Calculated properties

| Compound | Space group | Method | Result |
|---|---|---|---|
| Sc2HfAl9 | #123 | r2SCAN meta-GGA | plasma energy 5.5 eV; root mean square Fermi speed 0.80 ×10⁶ m/s; states of both spins at Fermi level 0.31 per eV per atom; electron phonon coupling lambda 0.26; transport electron phonon coupling 0.28; phonon energy below which half of the transport coupling lies 30 meV |
| L12 Fe3Ge | - | DFT (PBEsol) | plasma energy (carriers by spin, majority) 1.8 eV; states at Fermi level (carriers by spin, majority) 0.10 per eV per atom; electron phonon coupling lambda (carriers by spin, majority) 0.10; transport electron phonon coupling (carriers by spin, majority) 0.10; plasma energy (carriers by spin, minority) 3.1 eV; states at Fermi level (carriers by spin, minority) 0.59 per eV per atom |
| Zr4InSnC2 | #187 | PBEsol+SOC | plasma energy 3.7 eV; root mean square Fermi speed 0.54 ×10⁶ m/s; states of both spins at Fermi level 0.32 per eV per atom; electron phonon coupling lambda 0.24; transport electron phonon coupling 0.25; phonon energy below which half of the transport coupling lies 21 meV |
| ScZr3N4 | #221 | r2SCAN meta-GGA | plasma energy 7.7 eV; root mean square Fermi speed 0.98 ×10⁶ m/s; states of both spins at Fermi level 0.28 per eV per atom; electron phonon coupling lambda 0.60; transport electron phonon coupling 0.80; phonon energy below which half of the transport coupling lies 28 meV |
| Nd5Sb3 | P63/mcm | r2SCAN meta-GGA | plasma energy (a) 2.1 eV; plasma energy (c) 3.8 eV |
| ScPdZn | #63 | r2SCAN meta-GGA | plasma energy (a) 5.7 eV; plasma energy (b) 4.4 eV; plasma energy (c) 4.4 eV |
| Nb5Ni4P4 | #87 | r2SCAN meta-GGA | plasma energy (a) 2.3 eV; plasma energy (c) 2.6 eV |
| Ti5Ru4Zn | #123 | r2SCAN meta-GGA | plasma energy 2.7 eV; root mean square Fermi speed 0.42 ×10⁶ m/s; states of both spins at Fermi level 0.23 per eV per atom; electron phonon coupling lambda 0.13; transport electron phonon coupling 0.12; phonon energy below which half of the transport coupling lies 26 meV |
| Zr5CN4 | #166 | r2SCAN meta-GGA | plasma energy 7.1 eV; root mean square Fermi speed 0.90 ×10⁶ m/s; coupling weighted logarithmic mean phonon energy 31 meV; coupling weighted root mean square phonon energy 40 meV; lambda times mean square phonon energy 1200 meV²; phonon energy below which half of lambda lies 26 meV |
| WRu3 | #194 | r2SCAN meta-GGA | plasma energy 5.7 eV; root mean square Fermi speed 0.39 ×10⁶ m/s; coupling weighted logarithmic mean phonon energy 18 meV; coupling weighted root mean square phonon energy 19 meV; lambda times mean square phonon energy 330 meV²; phonon energy below which half of lambda lies 18 meV |
| ScPt5Si | #123 | r2SCAN meta-GGA | plasma energy 4.5 eV; root mean square Fermi speed 0.62 ×10⁶ m/s; states of both spins at Fermi level 0.31 per eV per atom; electron phonon coupling lambda 0.17; transport electron phonon coupling 0.18; phonon energy below which half of the transport coupling lies 13 meV |
| palladium diarsenide | #205 | r2SCAN meta-GGA | plasma energy 2.0 eV; root mean square Fermi speed 0.43 ×10⁶ m/s; coupling weighted logarithmic mean phonon energy 17 meV; coupling weighted root mean square phonon energy 21 meV; lambda times mean square phonon energy 44 meV²; phonon energy below which half of lambda lies 20 meV |
| YCuIn | P-62m | r2SCAN meta-GGA | plasma energy (a) 2.5 eV; plasma energy (c) 5.5 eV |
| TiRhPdCu | #47 | r2SCAN meta-GGA | plasma energy 2.8 eV; root mean square Fermi speed 0.46 ×10⁶ m/s; states of both spins at Fermi level 0.19 per eV per atom; electron phonon coupling lambda 0.09; transport electron phonon coupling 0.11; phonon energy below which half of the transport coupling lies 23 meV |
| La8AsSe3S4 | #166 | r2SCAN meta-GGA | plasma energy 3.3 eV; root mean square Fermi speed 0.50 ×10⁶ m/s; states of both spins at Fermi level 0.47 per eV per atom; electron phonon coupling lambda 0.32; transport electron phonon coupling 0.36; phonon energy below which half of the transport coupling lies 12 meV |
| ScRh2Al | #225 | r2SCAN meta-GGA | plasma energy 2.8 eV; root mean square Fermi speed 0.63 ×10⁶ m/s; coupling weighted logarithmic mean phonon energy 22 meV; coupling weighted root mean square phonon energy 28 meV; lambda times mean square phonon energy 40 meV²; phonon energy below which half of lambda lies 22 meV |
| ZrTiN2 | P4/mmm | r2SCAN meta-GGA | plasma energy 7.7 eV; root mean square Fermi speed 0.78 ×10⁶ m/s; coupling weighted logarithmic mean phonon energy 23 meV; coupling weighted root mean square phonon energy 32 meV; lambda times mean square phonon energy 1100 meV²; phonon energy below which half of lambda lies 20 meV |
| Y3IrPt2Sn3 | P-62m | r2SCAN meta-GGA | plasma energy (a) 3.1 eV; plasma energy (c) 4.5 eV |
| Sc3Zr5N8 | #166 | r2SCAN meta-GGA | plasma energy (a) 6.7 eV; plasma energy (c) 6.4 eV |
| Lu2Cu2In | #127 | r2SCAN meta-GGA | plasma energy 4.5 eV; root mean square Fermi speed 0.47 ×10⁶ m/s; states of both spins at Fermi level 0.69 per eV per atom; electron phonon coupling lambda 0.45; transport electron phonon coupling 0.50; phonon energy below which half of the transport coupling lies 11 meV |
| LaNi2Ga5 | Immm | r2SCAN meta-GGA | plasma energy 5.0 eV; root mean square Fermi speed 0.72 ×10⁶ m/s; coupling weighted logarithmic mean phonon energy 13 meV; coupling weighted root mean square phonon energy 16 meV; lambda times mean square phonon energy 89 meV²; phonon energy below which half of lambda lies 13 meV |
| Sc3GeN | Cmcm | r2SCAN meta-GGA | plasma energy (a) 5.2 eV; plasma energy (b) 2.2 eV; plasma energy (c) 1.4 eV |
| HfCuGe | #139 | r2SCAN meta-GGA | plasma energy (a) 4.6 eV; plasma energy (c) 3.9 eV |
| hexagonal ErPdAl | - | r2SCAN meta-GGA | plasma energy 4.5 eV; root mean square Fermi speed 0.50 ×10⁶ m/s; states of both spins at Fermi level 0.60 per eV per atom; electron phonon coupling lambda 0.48; transport electron phonon coupling 0.55; phonon energy below which half of the transport coupling lies 11 meV |
| Y2Ni2In | Cmmm | r2SCAN meta-GGA | plasma energy (a) 5.2 eV; plasma energy (b) 2.6 eV; plasma energy (c) 4.8 eV |
| Ti2AlC | #160 | r2SCAN meta-GGA | plasma energy (a) 4.3 eV; plasma energy (c) 1.4 eV |
| TaNb2Mo3 | P4/mmm | PBEsol+SOC | plasma energy 7.9 eV; root mean square Fermi speed 0.84 ×10⁶ m/s; states of both spins at Fermi level 0.55 per eV per atom; electron phonon coupling lambda 0.26; transport electron phonon coupling 0.26; phonon energy below which half of the transport coupling lies 24 meV |
| MgIn | #123 | r2SCAN meta-GGA | plasma energy (a) 9.9 eV; plasma energy (c) 9.1 eV |
| Ba3Ge5 | #63 | r2SCAN meta-GGA | plasma energy (a) 2.1 eV; plasma energy (b) 2.2 eV; plasma energy (c) 2.4 eV |
| SrPdCd2 | #63 | r2SCAN meta-GGA | plasma energy (a) 4.6 eV; plasma energy (b) 3.6 eV; plasma energy (c) 5.5 eV |
| Ba3Ga2Al3 | P63/mmc | r2SCAN meta-GGA | plasma energy 2.7 eV; root mean square Fermi speed 0.40 ×10⁶ m/s; states of both spins at Fermi level 0.49 per eV per atom; electron phonon coupling lambda 0.61; transport electron phonon coupling 0.63; phonon energy below which half of the transport coupling lies 12 meV |
| In2BiTe | #166 | r2SCAN meta-GGA | plasma energy (a) 5.9 eV; plasma energy (c) 5.9 eV |